Calculated properties

Ca6MgCu22 [Fm-3m, cubic] by DFT-r2SCAN → cell volume (Z = 4) 1839 Å³
YCo2B2C [I4/mmm] by DFT-r2SCAN → conventional cell volume 128.8 Å³, number of atoms in the cell 12, volume per atom 10.73 Å³
La2Co2Si [R-3m, rhombohedral] by r2SCAN+rVV10 → unit-cell volume (hexagonal axes, 15 atoms) 341.7 Å³
BeAl2O4 [Fd-3m] by DFT-r2SCAN → unit-cell volume (Z = 8) 455.3 Å³, volume per atom 8.130 Å³
Y3NiAl3Ge2 [P-62m, hexagonal] by DFT-r2SCAN → volume of the conventional unit cell (9 atoms) 173.4 Å³
spinel MgGa2O4 by PET-OMat-S (machine-learned potential) → unit cell volume (Z = 8) 605.9 Å³, volume per atom 10.82 Å³
MnCoNi6 [R-3m, rhombohedral] by MACE-MPA-0 (machine-learned potential) → unit-cell volume (hexagonal axes) 269.7 Å³, number of atoms in the cell 24
TlIn3N4 [P3m1, trigonal] by SevenNet-0 (machine-learned potential) → unit cell volume 132.9 Å³, number of atoms in the cell 8, volume per atom 16.61 Å³
SrTiPb2O6 [F-43m] by DFT-PBEsol → volume of the conventional unit cell (Z = 4) 537.0 Å³
Sr2AlSbO6 [Fm-3m] by DFT-HSE06 → unit cell volume 467.2 Å³, number of formula units Z 4, volume per atom 11.68 Å³
RuAs [Pnma, orthorhombic] by DFT-r2SCAN → cell volume V (Z = 4) 121.6 Å³
Cu2CrGeSe4 [I-42m, tetragonal] by CHGNet 0.3.0 (machine-learned potential) → cell volume V (16 atoms) 364.3 Å³
Ca3N2 [C2/m, monoclinic] by PET-MAD-S 1.6 (machine-learned potential) → unit-cell volume (30 atoms) 514.2 Å³
FeV(P2O7)2 [P1] by r2SCAN+U → unit cell volume (20 atoms) 255.8 Å³, volume per atom 12.79 Å³
Sc2GeTiO7 [Cm, monoclinic] by MACE-MPA-0 (machine-learned potential) → unit cell volume 290.2 Å³, number of formula units Z 2
BiSCl [Pnma, orthorhombic] by r2SCAN+rVV10 → cell volume 321.8 Å³, number of atoms in the cell 12
Hg3PbTe4 [P-43m, cubic] by DFT-HSE06 → unit cell volume 308.5 Å³, number of atoms in the cell 8
Ni by PET-OMat-S (machine-learned potential) → cell volume V (4 atoms) 43.06 Å³
La4Te3S [R-3m] by PET-OMat-S (machine-learned potential) → cell volume V (hexagonal axes, 24 atoms) 761.5 Å³
InGaN2 [R3m] by DFT-PBE → volume of the conventional unit cell (hexagonal axes) 166.9 Å³, number of formula units Z 3
ScTiN2 [R-3m, rhombohedral] by DFT-r2SCAN → volume of the conventional unit cell (hexagonal axes, Z = 6) 247.9 Å³, volume per atom 10.33 Å³
SiGe [Imm2, orthorhombic] by DFT-PBE → unit cell volume 187.2 Å³, number of formula units Z 4, volume per atom 23.41 Å³
Au2Ag7 [P-31m, trigonal] by MACE-MPA-0 (machine-learned potential) → cell volume (9 atoms) 161.8 Å³
Li4Hg [I4/m, tetragonal] by DFT-r2SCAN → cell volume 176.7 Å³, number of formula units Z 2